WC2 in #166 / RPA@r2SCAN / E_f: 1.06 eV atom⁻¹